## Cr2IrO8P in Cmmm, No. 65
PBEsol results
remark: another spin order may be lower
total magnetic moment: 4.00 μB/formula unit

## LuNpO3 in Pnma
r2SCAN+U results
total magnetic moment: 0.00 μB/formula unit

## La2NiO4 in Fmmm, No. 69
revPBE results
remark: another spin order may be lower
total magnetic moment: 1.23 μB/formula unit

## AgRhS2 in P-31m, No. 162
r2SCAN results
total magnetic moment: 0.00 μB/formula unit

## BiNaTe2 in Fd-3m, No. 227
r2SCAN+rVV10 results
total magnetic moment: 0.00 μB/formula unit

## FeMn2Ni4Pt in Pmmm, No. 47
BLYP results
remark: not the ground state
total magnetic moment: 12.55 μB/formula unit

## RuAs in Pnma
r2SCAN+rVV10 results
total magnetic moment: 0.00 μB/formula unit

## α-Al2O4Sr
r2SCAN results
total magnetic moment: 0.00 μB/formula unit

## Heusler Cu2ZrAl in Fm-3m
r2SCAN results
total magnetic moment: 0.00 μB/formula unit

## LiZn2InTe4 in I-42m
HSE06 results
total magnetic moment: 0.00 μB/formula unit

## Fe2Ni in I4/mmm
PW91 results
total magnetic moment: 5.40 μB/formula unit

## NbSe4Tl3 in I-43m, No. 217
r2SCAN+rVV10 results
total magnetic moment: 0.00 μB/formula unit